Computed values

We ran r2SCAN on Ca<sub>2</sub>GeMg<sub>2</sub>Si (Pmc2<sub>1</sub>) and found that its wavenumber of the lowest-lying optical phonon at the Brillouin zone centre (negative if imaginary) is 106.0 1/cm.
When Ga<sub>2</sub>Si (C2/m) is calculated with PBEsol, the mass density is 5.524 g/cm^3, the unit-cell edge length a is 5.057 Å, the b is 2.722 Å and the mean Si-site bond distance (CN = 12) is 2.832 Å.
When Ag2CdSnS4 (I-42m) is calculated with HSE06+SOC, the Seebeck coefficient at zero doping and T = 900 K is -490 μV K⁻¹.
When Sc<sub>4</sub>Zr (I4/m) is calculated with r2SCAN, the electron occupation of the 3d subshell per scandium atom is 1.8, the occupied Sc 3d band centre relative to E<sub>F</sub> is -0.88 eV, the electron occupation of the 4d subshell per zirconium atom is 3.4 and the occupied Zr 4d band centre relative to E<sub>F</sub> is -0.89 eV.
We ran HSE06 on holes in Sb8Se9S3 (P-1) and found that its Seebeck coefficient α for a doping density of 1e+18/cm³ at 600 K is 670 μV K⁻¹, its Seebeck coefficient α for a doping density of 1e+19/cm³ at 600 K is 471 μV K⁻¹, its Seebeck coefficient α for a doping density of 1e+20/cm³ at 600 K is 275 μV K⁻¹ and its Seebeck coefficient α for a doping density of 1e+21/cm³ at 600 K is 96 μV K⁻¹.
We ran r2SCAN on Al<sub>3</sub>GaRu<sub>4</sub> (Pmmm) and found that its maximum ρλ over the transport axes is 7.82 ×10⁻¹⁶ Ω m².
When SnGeAsP (P3m1) is calculated with r²SCAN+rVV10, the mean atoms-in-molecules (AIM) charge on Sn is 0.77 e, the mean atoms-in-molecules (AIM) charge on Ge is 0.53 e, the mean atoms-in-molecules (AIM) charge on As is -0.58 e and the mean atoms-in-molecules (AIM) charge on P is -0.73 e.
When MnNi<sub>3</sub>Se<sub>4</sub> (P-43m) is calculated with r2SCAN, the mean atomic volume is 19 Å3/atom.
When a S vacancy (V<sub>S</sub>) in spinel S<sub>4</sub>Sc<sub>2</sub>Zn is calculated with r²SCAN with HSE06 band edges (remark: further charges may be stable), the ε(+/2+) − E<sub>v</sub> is 1.50 eV, the E<sub>c</sub> − ε(+/2+) is 0.07 eV, the ε(0/+) − E<sub>v</sub> is 1.55 eV and the E<sub>c</sub> − ε(0/+) is 0.02 eV.
We ran r²SCAN+rVV10 on Rb2CeBr4Cl2 (C2/m) and found that its modulus of the chlorine nuclear quadrupole coupling e²Qq/h is 6.58 MHz and its maximum chlorine nuclear quadrupole resonance (NQR) frequency is 3.55 MHz.
We ran r²SCAN+rVV10 on Ba<sub>2</sub>HgLi<sub>3</sub>Sb<sub>4</sub> (P-4m2) and found that its mean atoms-in-molecules (AIM) charge on Li is 0.86 e, its mean atoms-in-molecules (AIM) charge on Ba is 1.30 e, its mean atoms-in-molecules (AIM) charge on Hg is -0.34 e and its mean atoms-in-molecules (AIM) charge on Sb is -1.21 e.
When LiNaAg2Se2 (P-3m1) is calculated with PET-OMAD-S (machine-learned potential), the mean atomic volume is 20 Å3/atom.